Calculations on MoO₃ (100) on top of AlNbO₄ (001) with r2SCAN+rVV10 with HSE06 band edges yield a valence band offset ΔE_v (positive if lower in AlNbO₄) of -1.64 eV and a conduction band offset ΔE_c (positive if lower in AlNbO₄) of -3.55 eV.

Calculations on CrIn₂MnO₆ (P1, #1) with HSE06 yield a theoretical smallest direct gap of 2.78 eV.

With r2SCAN+rVV10 shifted to the HSE06 gap, we obtain for CuAgTl₂S₂ (Ibam, #72) a RI at 589 nm (along a) of 3.65, a refractive index along the b axis at 589 nm of 3.82 and a refractive index at 589 nm for light polarized along c of 4.01.

Calculations on C₃H₅AuClN (P2₁/m, #11) (P = 0.5 GPa) with MACE-MPA-0+D3(BJ) (machine-learned potential) yield a volume of 12.6 Å^3/atom.

With r2SCAN, we obtain for Au₃Pt₂Pd₃ (Immm, #71) a plasma frequency of 5.43 eV, a r.m.s. Fermi speed of 4.21 ×10⁵ m/s, a product of electrical resistivity ρ and carrier mean free path λ of 9.07 ×10⁻¹⁶ Ω m², a ħω_p,min of 4.99 eV, a maximum Drude plasma frequency of 5.68 eV and a resistivity scaling figure of merit ρλ for the best axis of 8.58 ×10⁻¹⁶ Ω m².

With r2SCAN, we obtain for CrBi₄S₇ (C2/m, #12) (remark: has imaginary modes; without LO-TO splitting) a highest Γ-point phonon frequency of 319 cm⁻¹.

Calculations on WSe₂ monolayer on a RuAl (110) electrode with r2SCAN+rVV10 yield an unrelaxed separation energy per unit area of 1.163 J m-2, an out-of-plane spacing between the 2D layer and the electrode of 2.573 Å, a contact work function of 4.847 eV and a vacuum level shift on adding the 2D layer of -0.545 eV.

Calculations on a (111)-oriented GaLaOS₂ surface (Pbcm, #57) (GaS₂-terminated, with O beneath) with r2SCAN yield an average surface stress (f_xx + f_yy)/2 (positive in tension) of 1.2 N/m.